PBEsol run on WIr3Co2 in No. 12 finished: unit-cell volume = 158.2 Å³, number of atoms in the cell = 12
PET-OMat-S+D3(BJ) (machine-learned potential) run on AlIn2GaAs3P in No. 8 finished: unit cell volume (16 atoms) = 397.2 Å³
r²SCAN run on MgZnTe2 in No. 31 finished: unit cell volume = 249.1 Å³, number of formula units Z = 2
MACE-MPA-0 (machine-learned potential) run on orthorhombic BeSiN2 in Pna21 finished: conventional cell volume (Z = 4) = 136.2 Å³, volume per atom = 8.513 Å³
MACE-MPA-0 (machine-learned potential) run on AuAg in P63/mmc finished: cell volume V = 86.65 Å³, number of formula units Z = 2, volume per atom = 21.66 Å³
PBE run on spinel cobalt chromite in No. 227 finished: unit cell volume = 581.3 Å³, number of atoms in the cell = 56, volume per atom = 10.38 Å³
PBEsol run on InAl3P4 in I-42m finished: unit cell volume = 344.7 Å³, number of formula units Z = 2
r²SCAN run on orthorhombic tridymite (silica) in No. 20 finished: volume of the unit cell = 357.3 Å³, number of formula units Z = 8, volume per atom = 14.89 Å³
rigid-ion Morse (force field) run on ordered Si0.5Ge0.5O2 in No. 18 finished: unit cell volume = 106.3 Å³, number of atoms in the cell = 12
r²SCAN run on Th3Fe4Ge4 in No. 139 finished: unit cell volume (22 atoms) = 426.4 Å³
r²SCAN run on Mg2Ni3Ir in No. 166 finished: volume of the unit cell (hexagonal axes, Z = 3) = 244.8 Å³
LDA run on ScAuSi in No. 216 finished: unit cell volume (Z = 4) = 223.9 Å³
r²SCAN run on SrRh2Sb2 in No. 139 finished: conventional cell volume (10 atoms) = 228.5 Å³
LDA run on Ag2Cu3NiSn2 in Pm finished: conventional cell volume = 116.1 Å³, number of atoms in the cell = 8, volume per atom = 14.52 Å³
PET-MAD-S 1.6 (machine-learned potential) run on Fr2PdF6 in No. 225 finished: cell volume (36 atoms) = 731.2 Å³
PBE run on MnO2 in Fd-3m finished: cell volume (48 atoms) = 529.9 Å³
PBEsol run on lithium bismuthide in No. 71 finished: cell volume V = 146.7 Å³, number of formula units Z = 2
MACE-MPA-0 (machine-learned potential) run on SrMg3S4 in Cmmm finished: unit cell volume (16 atoms) = 324.8 Å³
vdW-DF-cx run on PbSiAs2 in No. 122 finished: unit cell volume (Z = 4) = 400.6 Å³
r2SCAN+rVV10 run on Sb2Te2Se in No. 160 finished: unit-cell volume (hexagonal axes) = 461.6 Å³, number of formula units Z = 3
r2SCAN+rVV10 run on Ti2Ni4P3 in P21/m finished: cell volume (Z = 4) = 425.9 Å³
r2SCAN+rVV10 run on TaNbVWTe8 in Cm finished: volume of the unit cell (24 atoms) = 643.8 Å³, volume per atom = 26.82 Å³
r2SCAN+rVV10 run on ordered Sn0.5Si0.5O2 in No. 63 finished: conventional cell volume (24 atoms) = 278.2 Å³, volume per atom = 11.59 Å³
r2SCAN+D3(BJ) run on SrCaPtAg in No. 5 finished: unit cell volume (Z = 2) = 206.6 Å³